r2SCAN run on calcium niobium oxide (CaNb2O6) (C2/m) finished: C11 = 161 GPa, C12 = 81.9 GPa, C13 = 73.1 GPa, C22 = 253 GPa, C23 = 52.9 GPa, C33 = 130 GPa
G0W0+BSE run on CClN (Pmmn) (remark: doubtful: the result may have an error that comes from the set-up or the analysis) finished: E_b (lowest direct exciton) = 3.668 eV, first bright exciton energy E_X = 6.325 eV
MS2 run on Sr2MgSe3 (P-3m1), on the lattice of Sr2MgS3 finished: computed direct band gap = 3.140 eV
rVV10 run on Sn2OFBr (Cmme), +1.8% shear, axes [010] and [001] finished: computed direct band gap = 1.869 eV
r2SCAN+rVV10 run on ordered Ge0.4Si0.6Se (Pnma) finished: formation energy per atom = -0.07 eV/atom
r2SCAN run on 2H-CuGaO2 (P63/mmc) finished: mode-averaged longitudinal polar-optical phonon energy = 71 meV, electronic dielectric constant used for the polaron calculation = 5.47, static relative permittivity ε_s entering the polaron model = 9.9
r2SCAN run on intermetallic LaAgGa2Al4 (P4/mmm) finished: V_zz at the La nucleus = 4.55 ×10²¹ V/m², η_Q(La) = 0.00, absolute value of the nuclear quadrupole coupling constant of lanthanum = 22.7 MHz, highest pure quadrupole resonance frequency of lanthanum = 4.86 MHz, V_zz at the Ag nucleus = 3.25 ×10²¹ V/m², η_Q(Ag) = 0.00
PBEsol run on Ru2AlGa (P4/mmm) finished: electronic DOS in a window of about ±0.4 eV centered on the Fermi energy = 0.795 states/eV per atom, G_Hill = 110.3 GPa, VRH Young's modulus = 284.5 GPa, max. Γ phonon freq. (computed cell) = 351.2 1/cm, RuAl–RuGa mixing energy (Pm-3m endmembers as reference) = -6.277 meV per atom, Poisson's ratio (Voigt–Reuss–Hill average) = 0.290
r2SCAN run on intermetallic ZnIn6Bi (C2/m) finished: spectral width of the indefinite-permittivity range = 0.00 eV, average imaginary part of the interband relative permittivity (800–2500 nm) = 77
PBEsol run on ordered Mg0.5Cd0.5Se0.25S0.75 (Imm2) finished: static dielectric constant = 25.8
r2SCAN run on Sr2Ga3Al4Si (P-4m2) finished: electronic DOS at the Fermi energy = 0.20 per eV per atom
r2SCAN+rVV10 run on yttrium ruthenium antimonide (Y5RuSb2) (Pnma) finished: absolute value of the nuclear quadrupole coupling constant of antimony = 53.4 MHz, highest pure quadrupole resonance frequency of antimony = 14.1 MHz
r2SCAN+rVV10 with HSE06 band edges run on cubic SrCl2(111)/tetragonal HgI2(001) heterojunction finished: valence-band offset (SrCl2 minus HgI2) = -1.46 eV, conduction-band offset (SrCl2 minus HgI2) = 3.42 eV
r2SCAN run on Cr3AlC (Pm-3m) finished: logarithmic derivative of the magnetic moment with respect to volume = 1.27, bulk modulus under hydrostatic loading = 156 GPa
r2SCAN+rVV10 run on yttrium rhenium boride (YReB4) (Pbam) finished: mass density = 8.55 g cm⁻³, E_hull (compound itself excluded from the hull) = -16 meV per atom, atomization energy per atom = 6.91 eV/atom, total DOS at the Fermi energy = 0.26 per eV per atom
r2SCAN run on intermetallic Y2Co2Ga (Cmmm) finished: V_zz at the Ga nucleus = -5.86 ×10²¹ V/m², η_Q(Ga) = 0.41, absolute value of the nuclear quadrupole coupling constant of gallium = 24.2 MHz, highest pure quadrupole resonance frequency of gallium = 12.4 MHz
HSE06 run on HfNb2Mo8 (C2/m), (001) surface, 6.9 Å film finished: WF = 3.65 eV
r2SCAN+rVV10 shifted to the HSE06 gap run on C12H9BrClN3O3 (Cc) finished: direct absorption edge (α = 1 μm⁻¹) = 3.36 eV, computed absorption edge offset above E_g = 0.01 eV, direct absorption edge (α = 10 μm⁻¹) = 3.40 eV, absorption coefficient at 589 nm from direct transitions = 0.00 per μm, ideal solar cell efficiency for a 0.5 μm thick absorber with direct absorption only = 1.9 %
r2SCAN run on CaTaO2N (Pmc21) finished: hole mass parallel to the c-axis = 0.36 m₀, hole effective mass along the b axis = 13 m₀, hole effective mass along [100] = 25 m₀
PBEsol run on orthorhombic tridymite (SiO2) (C2221), uniaxial [100] strain of +1.6% finished: lowest zone-center optical phonon frequency (negative if imaginary) = 34.10 1/cm
r2SCAN run on CaAs2O6 (P-31m) finished: mass density = 4.59 g cm⁻³, E_hull (compound itself excluded from the hull) = -73 meV per atom, atomization energy per atom = 4.70 eV/atom
PBEsol run on SnSi7C3Ge5 (R3m) finished: elastic tensor component C33 = 238.7 GPa, elastic tensor component C44 = 55.14 GPa, Poisson's ratio (Voigt–Reuss–Hill average) = 0.254, theoretical Vickers hardness (H_v, empirical model) = 8.465 GPa, aggregate compressional wave velocity V_P = 6.345 km/s, polycrystalline transverse sound velocity = 3.644 km/s
r2SCAN run on calcium ruthenium oxide (Ca2RuO4) (Pbca), T = 300 K finished: cutoff frequency for 50% of the phonon heat transport = 72 1/cm, cutoff frequency for 90% of the phonon heat transport = 214 1/cm
HSE06+SOC run on In0.625Al0.375P/In0.1875Al0.125Ga0.6875As on AlAs(001) finished: conduction-band offset (In0.1875Al0.125Ga0.6875As minus In0.625Al0.375P) = -0.365 eV, valence-band offset (In0.625Al0.375P minus In0.1875Al0.125Ga0.6875As) = -0.623 eV, computed band gap of In0.625Al0.375P = 2.208 eV, computed band gap of In0.1875Al0.125Ga0.6875As = 1.219 eV
r2SCAN run on Ti on SiGe(001) finished: interface energy = -1.18 J m⁻²
r2SCAN run on intermetallic FeRuRhGa (F-43m) finished: optical absorption per unit volume of a small spherical particle in water between 400 and 700 nm = 8.9 μm²/μm³, optical absorption per unit volume of a small spherical particle in water between 700 and 1350 nm = 4.0 μm²/μm³
r2SCAN run on intermetallic La2RuPd (Amm2) finished: atomic volume = 24.4 Å³ per atom
r2SCAN run on rubidium lithium aluminum hydride (Rb2LiAlH6) (P-3m1) finished: formation energy per atom = -0.36 eV/atom
r2SCAN run on intermetallic La4MgRu (F-43m) (remark: metallic, and in good metals electrons carry most of the heat) finished: B/G = 2.91, longitudinal speed of sound = 3.25 km/s, speed of sound (transverse waves) = 1.58 km/s, Debye-averaged speed of sound = 1.77 km/s, Debye characteristic temperature = 169 K, κ_min = 0.36 W/(m K)
LDA run on Pb5Si2C (P3m1) finished: atomic volume = 25.2 Å³ per atom
r2SCAN+rVV10 run on LiHAt (C2/m) finished: CB effective mass m_n* within the layers = 0.38 m₀, electron DOS effective mass = 0.88 m₀, conduction-band effective DOS at 300 K = 2.1e+19 cm⁻³, E_CB2 − E_CB1 = 0.58 eV, m_h = 2.8 m₀, effective hole mass in the layer plane = 2.0 m₀
r2SCAN+rVV10 shifted to the HSE06 gap run on lithium thallium protactinium telluride (LiTl2PaTe4) (P2/m) finished: computed absorption edge offset above E_g = 0.66 eV, direct absorption edge (α = 10 μm⁻¹) = 2.12 eV, absorption coefficient at 589 nm from direct transitions = 9.5 per μm, ideal solar cell efficiency for a 0.5 μm thick absorber with direct absorption only = 15.7 %